First-principles data

| Crystal | Symmetry | Method | Remark | Result |
|---|---|---|---|---|
| Ir<sub>6</sub>BaB<sub>4</sub> | P6/mmm, No. 191 | DFT (r2SCAN) | - | volume of the conventional unit cell 161.5 Å³; number of formula units Z 1; volume per atom 14.68 Å³ |
| VSe | Cmcm | MACE-MPA-0 (machine-learned potential) | doubtful: it relaxed to a cell whose proportions differ from the given one's by over 8% | volume of the conventional unit cell (8 atoms) 143.4 Å³ |
| Y<sub>2</sub>SrO<sub>4</sub> | Cmcm, No. 63 | SevenNet-0 (machine-learned potential) | - | volume of the conventional unit cell (28 atoms) 428.6 Å³ |
| Pt<sub>2</sub>NiHf<sub>3</sub> | Cmcm, No. 63 | DFT (r2SCAN) | - | volume of the conventional unit cell 427.4 Å³; number of atoms in the cell 24 |